| Compound | Space group | System | Theory | Remark | Result |
|---|---|---|---|---|---|
| Cu3Fe4V6O24 | P1 | - | r2SCAN+U | - | electron mass (at 16° from b) 28 m_e |
| zircon-type HfSiO4(100)/orthorhombic Pb2OClF(001) interface | - | - | r2SCAN+rVV10 | - | work of separation 1.06 J/m²; shortest distance across 2.11 Å; interface dipole 0.523 eV |
| Mg3MoO6 | R3 | at a temperature of 600 K | r²SCAN | - | lattice thermal conductivity (a) 3.6 W/(m K); lattice thermal conductivity (b) 3.6 W/(m K); lattice thermal conductivity (c) 3.2 W/(m K) |
| BaSr8CaSi4Se8 | P21/m | neutral Se vacancy, Se-rich | r²SCAN | - | defect formation energy 4.76 eV |
| hexagonal GaN(11-20)/trigonal Si3N4(10-10) interface | - | - | r2SCAN+rVV10 | - | work of separation 2.15 J/m²; shortest distance across 1.72 Å; interface dipole -2.27 eV |
| NbNi6Al | P-6m2 | - | r²SCAN | metallic, and in good metals electrons carry most of the heat | bulk over shear modulus 2.43; longitudinal sound speed 6.29 km/s; transverse sound speed 3.24 km/s; mean sound speed 3.63 km/s; Debye temperature 479 K; minimum lattice thermal conductivity 1.4 W/(m K) |
| TlAg2CdCl8 | P2/m | - | r2SCAN+rVV10 | - | sizes of spin moments (with spin-orbit coupling, Ag) 0.19 μB |
| BiVSbO6 | C2/c | (110) surface, VSb termination above 4 O and, on the other side, Bi2O4 termination above VSb | r2SCAN+U | - | mean surface energy 0.75 J/m²; mean tensile surface stress averaged over directions 0.2 N/m |
| ordered Mg0.5Cd0.5GeAs2 | I-4 | Sb at the Ge position (Sb_Ge), Wyckoff position 2d (0, 0.5, 0.75) | r2SCAN+rVV10 with HSE06 band edges | - | transition level above valence band (+1/0) 1.10 eV; transition level below conduction band (+1/0) 0.01 eV |
| NiPd2Cu2 | C2/m | - | r2SCAN with spin–orbit coupling | - | spin magnetisation 0.18 T |
| LaPtAuIn2 | P4/nmm | - | r²SCAN | - | states at Fermi level with spin-orbit coupling 0.57 per eV per atom |
| K2TlSbCl6 | R3 | neutral Cl interstitial, 30-atom cell, from the pure elements | PBEsol+D3(BJ) | doubtful: it includes the strain energy of another functional's geometry | defect formation energy -0.34 eV |
| amorphous Ga2O3 | - | W at the Ga position (W_Ga), average over sites, Fermi level at the valence band maximum, μ_W from bcc W and μ_Ga from alpha-Ga | r²SCAN | the same calculation in HSE06 failed its lab check; a learned potential made the glass | formation energy (charge +3) -5.04 eV; formation energy (charge +2) -3.04 eV; formation energy (charge +1) -0.48 eV; formation energy (charge 0) 2.47 eV; formation energy (charge -1) 5.93 eV |
| Be2Ge2BiSb3 | C2 | lattice parameters set to Be2Si2BiSb3 values | SCAN | - | computed band gap 0.00 eV |
| ZrGeO4 | I41/a | +3% biaxial strain in the (001) plane | PBEsol | - | lowest optical phonon at the zone centre (negative if imaginary) 160.8 cm⁻¹; mean electronic relative permittivity 5.098; long-wavelength refractive index (mean over directions) 2.258; birefringence (extraordinary less ordinary index) -0.079 |
| Zr21S8 | I4/m | - | r²SCAN | - | energy of formation -1.02 eV/atom |